Simulation summary

With HSE06, we obtain for tetragonal ordered MgS0.75Te0.125Se0.125 (I-42m) a cell volume V of 776.0 Å³, a number of atoms in the cell of 32 and a volume per atom of 24.25 Å³. Calculations on tetragonal InSbS4 (I-4) with r²SCAN yield a conventional cell volume (12 atoms) of 345.5 Å³ and a volume per atom of 28.79 Å³. With r²SCAN, we obtain for tetragonal La2Ni3PtSi3Ge (P-4m2) a cell volume (Z = 1) of 167.9 Å³ and a volume per atom of 16.79 Å³. Calculations on monoclinic Y2MgHfO6 (P21/c) with r²SCAN yield a unit cell volume of 241.8 Å³, a number of formula units Z of 2 and a volume per atom of 12.09 Å³. Calculations on VI3 (Cmcm) with r2SCAN+rVV10 yield a unit cell volume (16 atoms) of 573.9 Å³. Calculations on SrSO4 (Pbcn) with r²SCAN yield a unit cell volume of 323.5 Å³ and a number of formula units Z of 4. Calculations on tetragonal LaRhNiSi2 (P4/nmm) with PBEsol yield a cell volume V (Z = 2) of 163.9 Å³. With PBEsol, we obtain for cubic AmP (Fm-3m) a volume of the conventional unit cell (8 atoms) of 178.6 Å³. Calculations on Sc3BN4 (I4/mmm) with PBE yield a cell volume V of 170.3 Å³, a number of atoms in the cell of 16 and a volume per atom of 10.64 Å³. With r²SCAN, we obtain for LuNb3(PO4)6 (R3) a unit cell volume (hexagonal axes) of 1487 Å³ and a number of atoms in the cell of 102. With PBEsol, we obtain for tetragonal Ta2NbAu (P4/mmm) a unit-cell volume of 69.59 Å³, a number of formula units Z of 1 and a volume per atom of 17.40 Å³. Calculations on LaPdZn2Si (Imm2) with r²SCAN yield a volume of the unit cell (10 atoms) of 188.4 Å³ and a volume per atom of 18.84 Å³. Calculations on tetragonal MnFe2Co3 (P4/mmm) with MEAM (force field) yield a cell volume V of 69.33 Å³ and a number of atoms in the cell of 6. Calculations on LuGa3 (Pm-3m) with HISS yield a unit cell volume (4 atoms) of 72.94 Å³. With LDA, we obtain for Pt7Co (I4/mmm) (remark: not the ground state) a volume of the unit cell (16 atoms) of 228.9 Å³ and a volume per atom of 14.31 Å³. Calculations on Li2GaAlTe4 (I-4) with r2SCAN+rVV10 yield a volume of the unit cell of 473.3 Å³ and a number of formula units Z of 2.